Calculated properties

## monoclinic C6H4Te4 (P2_1/c)
HSE06+D3 results
mean Te-site bond distance (CN = 2): 2.093 Å